Computed values

## rhombohedral antimony telluride
vdW-DF2 results
volume of the unit cell (hexagonal axes, 15 atoms): 577.4 Å³

## Ti₂Sn₃S₁₀ (#12)
PBE+D3(BJ) results
volume of the unit cell: 629.8 Å³
number of formula units Z: 2

## Fe₂V₂O₅F₃ (#38)
r²SCAN+U results
volume of the unit cell: 255.4 Å³
number of atoms in the cell: 24
volume per atom: 10.64 Å³

## CsCl-type HfCo
SCAN results
volume of the unit cell (2 atoms): 31.12 Å³